Calculated properties

At the r2SCAN meta-GGA level, iron thiogallate [I-42m] shows an effective mass of holes in the a–b plane of 9.1 m0 and a hole eff. mass (c direction) of 6.4 m0.

At the r2SCAN meta-GGA level, ScAlN2 [Pmc21] shows a hole eff. mass (c direction) of 0.81 m0, an effective hole mass parallel to b of 1.5 m0 and a mh* along a of 3.1 m0.

At the r2SCAN+rVV10 level, K3Mg2Cl6F [I4/mmm] shows an effective mass of holes in the a–b plane of 6.1 m0 and a hole eff. mass (c direction) of 3.5 m0.

At the r2SCAN meta-GGA level, TbCuS2 [P21/c] shows a mh* at 6° from [101] of 0.39 m0, a mh* at 9° from [10−1] of 1.3 m0 and an effective hole mass parallel to b of 1.6 m0.

According to r2SCAN meta-GGA, Na2LiCeF8 [P2/m] has an effective hole mass at right angles to that direction of 22 m0.

According to r2SCAN+rVV10, ZrSnSeS3 [Pmn21] has a hole eff. mass (c direction) of 0.44 m0, a mh* along a of 2.9 m0 and an effective hole mass parallel to b of 3.5 m0.

At the r2SCAN+U level, vanadium(IV) oxide [P21/c] shows a hole band mass in a direction inclined at 19° to [001] of 2.1 m0, an effective hole mass parallel to b of 2.6 m0 and a hole effective mass at 19° from the a* axis of 2.8 m0.

At the r2SCAN+rVV10 level, TlInCl2 [Amm2] shows a mh* along a of 0.25 m0, an effective hole mass parallel to b of 0.41 m0 and a hole eff. mass (c direction) of 3.2 m0.

At the r2SCAN+rVV10 level, Cs4BeH6 [Cm] shows an effective hole mass parallel to b of 2.1 m0, a hole band mass in a direction inclined at 13° to [001] of 10 m0 and a hole effective mass at 13° from the a* axis of 32 m0.

At the r2SCAN meta-GGA level, β-barium dihydroxide shows a hole band mass in a direction inclined at 6° to [001] of 3.2 m0, an effective hole mass parallel to b of 6.8 m0 and a hole effective mass at 6° from the a* axis of 21 m0.

At the r2SCAN meta-GGA level, BaCu2HfS4 [I222] shows a hole eff. mass (c direction) of 0.53 m0, an effective hole mass parallel to b of 0.55 m0 and a mh* along a of 1.7 m0.

According to r2SCAN+rVV10, K3DyY2S6 [C2/m] has an effective hole mass parallel to b of 0.65 m0, a mh* along a of 0.65 m0 and an effective hole mass along the ab-plane normal of 3.8 m0.

According to r2SCAN meta-GGA, Ba3In2O6 [I4/mmm] has an effective mass of holes in the a–b plane of 0.67 m0.

At the r2SCAN+U level, MnV2TeO7 [P-1] shows a hole mass mh at 14° off the b-axis of 3.2 m0, a mh at 13° to [100] of 12 m0 and a hole effective mass at 7 degrees from the direction perpendicular to the ab plane of 24 m0.

According to r2SCAN+rVV10, CaAgSeI [R-3m] has an effective mass of holes in the a–b plane of 1.7 m0 and a hole eff. mass (c direction) of 0.70 m0.

At the r2SCAN+rVV10 level, C7H9FO2 [C2/c] shows a mh at 2° to [100] of 1.4 m0, an effective hole mass parallel to b of 13 m0 and a hole effective mass at 2 degrees from the direction perpendicular to the ab plane of 20 m0.

At the r2SCAN+U level, Na4FeO3 [Cc] shows a hole effective mass at 6° from the a* axis of 39 m0.

According to r2SCAN+rVV10, KNpPuCl6 [P-31c] has an effective mass of holes in the a–b plane of 35 m0.

According to r2SCAN meta-GGA, Nb2O5 [C2] has a hole effective mass at 6° from the a* axis of 0.52 m0, a hole band mass in a direction inclined at 6° to [001] of 2.3 m0 and an effective hole mass parallel to b of 4.4 m0.

According to r2SCAN+rVV10, C13H21Cl2Ir [P-1] has a mh* at 13° from [01−1] of 22 m0, a mh* at 17° from [1−1−1] of 35 m0 and a hole effective mass at 23° from the a* axis of 48 m0.

At the r2SCAN+rVV10 level, C15H12N2O3 [P21] shows an effective hole mass parallel to b of 9.2 m0 and a hole effective mass along [101] of 18 m0.

At the r2SCAN+rVV10 level, C6H3ClF5N [P-1] shows a hole effective mass at 9° from the normal to the ac plane of 5.6 m0, a mh* at 32° from [101] of 9.2 m0 and a mh* at 20° from [10−1] of 13 m0.

According to r2SCAN+rVV10, Ba4N2IBr [R-3m] has an effective mass of holes in the a–b plane of 1.7 m0 and a hole eff. mass (c direction) of 3.1 m0.

At the r2SCAN+U level, BiMn2ScO6 [R3] shows an effective mass of holes in the a–b plane of 0.83 m0 and a hole eff. mass (c direction) of 1.0 m0.

According to r2SCAN meta-GGA, CaMgF4 [Cmc21] has a mh* along a of 5.2 m0, an effective hole mass parallel to b of 16 m0 and a hole eff. mass (c direction) of 17 m0.

At the r2SCAN+U level, samarium cobaltate [Pnma] shows a mh* along a of 4.1 m0, an effective hole mass parallel to b of 4.5 m0 and a hole eff. mass (c direction) of 8.5 m0.

At the r2SCAN meta-GGA level, rhombohedral neodymium oxide fluoride [R-3m] shows an effective mass of holes in the a–b plane of 1.8 m0.

According to r2SCAN meta-GGA, NaPbF3 [R3c] has an effective mass of holes in the a–b plane of 6.8 m0 and a hole eff. mass (c direction) of 3.3 m0.

According to r2SCAN+rVV10, LiPb2YTe4 [P2/m] has a mh at 6° to [100] of 0.21 m0, an effective hole mass parallel to b of 0.26 m0 and a hole effective mass at 6 degrees from the direction perpendicular to the ab plane of 0.33 m0.

At the r2SCAN+U level, sarcopside-type nickel orthophosphate shows a hole effective mass at 8 degrees from the direction perpendicular to the ab plane of 4.0 m0, an effective hole mass parallel to b of 12 m0 and a mh at 8° to [100] of 20 m0.

According to r2SCAN+U, RaMn(PO4)2 [C2/m] has an effective hole mass parallel to b of 1.3 m0, a hole effective mass along [10−1] of 3.7 m0 and a hole effective mass along [101] of 14 m0.

At the r2SCAN+rVV10 level, Cu3(TeO3)2Cl2 [C2/m] shows an effective hole mass parallel to b of 1.4 m0, a hole effective mass at 6 degrees from the direction perpendicular to the ab plane of 3.2 m0 and a mh at 6° to [100] of 5.8 m0.